First-principles data

| Formula | Space group | System | Theory | Result |
|---|---|---|---|---|
| Ca7Mg2N6 | C2/m | - | r2SCAN | energy above the ground-state hull 81 meV/atom; cohesive energy 4.00 eV/atom; ρ 2.82 g/cm^3 |
| Ti$_2$FeGa$_2$ | I4$_1$/amd | - | r2SCAN | intraband plasma frequency 1.28 eV; Fermi velocity v$_F$ (rms) 2.30 ×10⁵ m/s; interconnect figure of merit ρλ 73.0 ×10⁻¹⁶ Ω m²; minimum plasma frequency 0.97 eV; ω$_p$,max 1.41 eV; ρλ along the most favorable axis 62.2 ×10⁻¹⁶ Ω m² |
| SrSnO3 | C2/c | - | r2SCAN | conduction-band effective mass 0.41 m₀ |
| ZrPt$_3$Zn$_2$ | P$\bar{3}$m1 | - | r2SCAN | atomic volume 15.9 A^3/atom |
| r-BN | - | +1.5% biaxial strain in the (0001) plane | r2SCAN+rVV10 | strain along the (0001) plane normal 0.088 % |
| FeRh$_2$In | P4/mmm | -3% uniaxial strain along [100] | HSE06 | lowest zone-center optical phonon frequency (negative if imaginary) 134.0 cm⁻¹ |
| AgTeF$_6$ | Fm$\bar{3}$m | - | PBEsol | electronic DOS in a window of about ±0.2 eV centered on the Fermi energy 0.161 states/eV per atom; G$_H$ 11.64 GPa; Young's modulus (Voigt–Reuss–Hill average) 32.20 GPa; elastic stiffness coefficient c$_{11}$ 92.14 GPa; elastic stiffness coefficient c$_{12}$ 22.65 GPa; elastic stiffness coefficient c$_{44}$ 4.39 GPa |
| Cu$_2$Co$_3$O$_4$ | I$\bar{4}$2m | - | r2SCAN+U | total magnetic moment per atom 0.00 μ_B/atom |